DFT results

[rev-vdW-DF2] MoVTe4 in P-6m2: net magnetic moment = 0.87 μB per formula unit
[r2SCAN] MnThGeO₆ in P312: net moment per formula unit = 0.00 μB
[WC] CoPd₃Ni₂ in Amm2 (remark: another spin order may be lower): net magnetic moment = 4.39 μB/formula unit
[r2SCAN+U+rVV10] KFeAuI₅ in C2/c: total spin moment = 0.00 μB per formula unit
[r2SCAN+rVV10] Ca₂BiScO₆ in P2₁/c: magnetic moment per formula unit = 0.00 μB
[r2SCAN+rVV10] Rb₃As₉P₂ in Pbcn: total spin moment per formula unit = 0.00 μB
[PBEsol] gadolinium vanadate (GdVO₄) in P4/nbm (remark: other calculations of this phase find no net moment): net moment per formula unit = 7.00 μB
[r2SCAN+rVV10] K2ZrF6 in P-62m: total magnetic moment = 0.00 μB/formula unit
[r2SCAN] Co₂PtCu in R3̄m (remark: the magnetic order is undecided): net magnetic moment = 4.10 μB/formula unit
[r2SCAN] LaCoSi3 in I4mm: magnetic moment = 0.00 μB/formula unit
[r2SCAN] SmNiGa4 in Cmcm (remark: 4f moments left out): magnetic moment = 0.00 μB per formula unit
[PBE0] BaFeF₄ in Cmc2₁ (remark: in its own antiferromagnetic order): net magnetic moment = 0.00 μB per formula unit
[rev-vdW-DF2] Sb2PoSe2 in R-3m: total magnetic moment = 0.00 μB/formula unit
[r2SCAN] Ni2In-type MnNiGa: magnetic moment = 4.0 μB per formula unit
[HSE06+D3] Cs₆GaSb₃ in P6₃/mmc: total magnetic moment per formula unit = 0.00 Bohr magnetons
[r2SCAN] SrTi15C12O6 in P-31m: total spin moment per formula unit = 0.00 μB
[r2SCAN] antiperovskite rubidium auride oxide: net magnetic moment = 0.00 μB per formula unit
[r2SCAN+rVV10] Dy₄SnTe₃ in I4/mmm (remark: 4f moments left out): total magnetic moment = 0.00 μB/formula unit
[r2SCAN] V₉CON₇ in P6̄m2: magnetic moment per formula unit = 0.00 μB
[PBE] thallium(I) molybdate (Tl₂MoO₄) in P3̄m1: total spin moment = 0.00 μB per formula unit
[PBEsol+SOC] MgLa₂VO₆ in R3̄: total magnetic moment = 1.00 μB per formula unit
[PBEsol] cobalt monosilicide (CoSi) in Pmmn: total magnetic moment = 0.4 μB/formula unit
[WC] MnCuGa in P6₃/mmc (remark: other calculations of this phase find no net moment): magnetic moment per formula unit = 2.82 μB
[r2SCAN+rVV10] lanthanum oxide hydroxide (LaO(OH)) in P2₁: total magnetic moment per formula unit = 0.00 Bohr magnetons